triclinic C11H12ClF3N2O2RuS in P-1, #2
functional: r2SCAN+rVV10
energy above the hull (EAH): 358 meV per atom
cohesive energy (E_coh): 4.66 eV per atom
density ρ: 2.03 g/cm³

rhombohedral Ba3LaBiS6 in R-3c, #167, at T = 300 K
functional: r2SCAN+rVV10
κph: 1.4 W/(m·K)
lattice thermal conductivity without isotope scattering: 1.4 W/(m·K)
phonon thermal conductivity κph in grains of size 100 nm: 1.1 W/(m·K)
phonon thermal diffusivity: 1.0 mm²/s
CV per unit volume: 1.38 MJ/(m³ K)
heat-capacity-weighted mean anharmonic linewidth relative to frequency (%): 3.3

orthorhombic Bi3InO7 in C2221, #20
functional: r2SCAN with spin–orbit coupling
remark: The undoped crystal's own electrons and holes change the coefficient by 10 μV/K or more up to 10¹⁹ per cm³ at 300 K, up to 10²⁰ at 600 K and up to 10²¹ at 900 K, and the second set's often at heavier doping and lower temperature too. Those values, of which some even have their sign reversed, hang on the gap, and on giving electrons and holes the same relaxation time. r2SCAN usually makes a gap too narrow. HSE06 gives these bands a gap of 0.39 eV
intrinsic σ/τ along c at 300 K: 0.088 ×10¹⁸ per Ω m s
intrinsic σ/τ along c at 600 K: 2.2 ×10¹⁸ per Ω m s
intrinsic σ/τ along c at 900 K: 7.0 ×10¹⁸ per Ω m s

monoclinic Ag4CdGe2S7 in Cc, #9
functional: r2SCAN
shear modulus G: 15 GPa
elastic modulus (E): 41 GPa

tetragonal LaCu2Al4Si in P4/nmm, #129
functional: r2SCAN
CIE L*: 77
CIE a*: -1
CIE 1976 b* coordinate: -1
CIELAB chroma: 2

rhombohedral AgCuCl6 in R-3, #148
functional: SevenNet-l3i5 (machine-learned potential)
remark: doubtful: it relaxed to a cell whose proportions differ from the given one's by over 8%
frequency of the lowest Γ-point optical mode (negative values denote imaginary frequencies): -76.56 cm⁻¹

orthorhombic CaCuSn3 in Cmmm, #65
functional: r2SCAN
density ρ: 6.11 g/cm³

Sr2Pt4SnGe3 in P-4m2
functional: r2SCAN
density ρ: 10.5 g/cm³

orthorhombic Na3SrEu2BiSb2 in Amm2, #38
functional: r2SCAN+rVV10
number of 5d electrons per europium atom in filled states: 1.4
number of 4f electrons per europium atom in filled states: 7.0
occupied Eu 4f band center relative to the valence band maximum: -0.20 eV
number of 6s electrons per bismuth atom in filled states: 1.7
occupied Bi 6s band center relative to the valence band maximum: -10.71 eV
number of 6p electrons per bismuth atom in filled states: 4.5

monoclinic Na2Sb4O7 in C2/c, #15, substitutional vanadium impurity at the antimony site, 8f (0.21, 0.43, 0.28)
functional: HSE06
(+/2+) defect level above the top of the valence band: 1.61 eV
(+/2+) defect level below the bottom of the conduction band: 2.43 eV
(0/+) defect level above the top of the valence band: 2.15 eV
(0/+) defect level below the bottom of the conduction band: 1.89 eV
(-/0) defect level above the top of the valence band: 3.17 eV
(-/0) defect level below the bottom of the conduction band: 0.87 eV

tetragonal MgMn3Pt12 in P4/mmm, #123
functional: r2SCAN
EFG Vzz (Mg): 0.05 ×10²¹ V/m²
ηQ(Mg): 0.00
unsigned quadrupole coupling constant (QCC) of Mg: 0.263 MHz
highest nuclear quadrupole resonance frequency of magnesium: 0.079 MHz

tetragonal Ti3Ni12Si in P4/mmm, #123
functional: r2SCAN
EFG Vzz (Si): 0.10 ×10²¹ V/m²
ηQ(Si): 0.00

orthorhombic MnIr6Ga5 in Immm, #71
functional: r2SCAN
EFG Vzz (Mn): -0.33 ×10²¹ V/m²
unsigned quadrupole coupling constant (QCC) of Mn: 2.64 MHz
highest nuclear quadrupole resonance frequency of manganese: 0.776 MHz

hexagonal NdMn6Ge6 in P6/mmm, #191
functional: r2SCAN
EFG Vzz (Mn): -3.77 ×10²¹ V/m²
ηQ(Mn): 0.70
unsigned quadrupole coupling constant (QCC) of Mn: 30.1 MHz
highest nuclear quadrupole resonance frequency of manganese: 8.37 MHz

cubic CoBe3 in Fm-3m, #225
functional: r2SCAN+rVV10
remark: the magnetic order is undecided
maximum local moment m_max: 0.26 Bohr magnetons
saturation magnetisation μ_0M_s: 0.00 T
abs((N_↑ − N_↓)/(N_↑ + N_↓)) at EF: 0.00 %
energy of the lowest non-ferromagnetic order relative to the ferromagnetic state: -1 meV per magnetic atom

monoclinic Ba2Sr2AsSbI2 in P2/m, #10, constrained to the Ba2Sr2AsSbBr2 lattice
functional: r2SCAN
frequency of the lowest Γ-point optical mode (negative values denote imaginary frequencies): 38.13 cm⁻¹

rhombohedral Sc4MgRuGa2 in R-3m, #166
functional: r2SCAN
shear modulus G: 43.6 GPa
elastic modulus (E): 112 GPa
Poisson's ratio ν: 0.29
density ρ: 4.91 g/cm³
incompressibility K: 87.0 GPa
A^U: 1.4

orthorhombic LiCdPO4 in Pna21, #33
functional: HSE06
calculated energy gap: 5.23 eV

hexagonal BaMnO3 in P63mc, #186
functional: revPBE
spin magnetic moment of Mn: 2.27 Bohr magnetons
experiment: BaMnO3 (hexagonal, P63/mmc): ordered moment 3 μB (for Mn, 1.8 K)

cubic IrPS in P213, #198, under uniaxial strain of +1.2% in the [001] direction
functional: r2SCAN
volume: 15.3 Å3/atom

hexagonal BN(0001) on top of cubic TiCoSb(110)
functional: r2SCAN+rVV10
W_sep: 0.40 J/m²
d_min (film–substrate): 2.24 Å
interfacial dipole shift: -0.76 eV

monolayer MoSSe (Se side down) on Au(111)
functional: r2SCAN+rVV10 with HSE06 band edges
remark: this method failed a lab check: a barrier's change between two contacts, against spectra
n-type Schottky barrier: 0.924 eV
p-type Schottky barrier: 1.02 eV

gypsum (CaSO4·2H2O)
functional: r2SCAN+rVV10
remark: has imaginary modes
min. phonon freq. (imag. as negative): -103 cm⁻¹
maximum phonon frequency: 3716 cm⁻¹
zone-center wavenumber νLO of the highest longitudinal mode: 3716 cm⁻¹

trigonal MnS2O6F2 in P-3, #147, two-dimensional crystal, thickness of 3 layers
functional: r2SCAN+D3(BJ)
energy of cleavage: 0.18 J/m²

trigonal Mo3SCl7 in P3m1, #156
functional: r2SCAN+U+rVV10
NN Mo–S separation: 2.45 Å
NN Mo–Cl separation: 2.48 Å

Cs2GeO2S in C2/m
functional: r2SCAN+rVV10
E(VB) − E(VB−1): 0.00 eV

L12 TiPd3, +3% [111] uniaxial strain, lateral dimensions fixed
functional: r2SCAN
remark: without LO-TO splitting
highest phonon wavenumber at q = 0 (without LO–TO splitting): 214 cm⁻¹

tetragonal AgCo5O8 in I-4m2, #119
functional: r2SCAN+U
remark: the magnetic order is undecided
maximum local moment m_max: 2.50 Bohr magnetons

Tl2CuCdCl6 in I4/m
functional: r2SCAN+rVV10
magnitude of the Cu spin magnetic moment with spin-orbit coupling: 0.56 Bohr magnetons

tetragonal RbKSnCl4 in I4mm, #107
functional: r2SCAN+rVV10
energy above the hull (EAH): 93 meV per atom
cohesive energy (E_coh): 3.26 eV per atom
density ρ: 2.66 g/cm³
formation enthalpy with spin-orbit coupling: -1.764 eV per atom

ThCr2Si2-type SrCo2Si2 in I4/mmm, +1% biaxial strain in the (001) plane
functional: SOGGA
volume: 15.8 Å3/atom

rhombohedral SrGaB2O6 in R-3, #148
functional: LDA
electronic DOS in a window of about ±0.4 eV centered on the Fermi energy: 0.575 states/eV per atom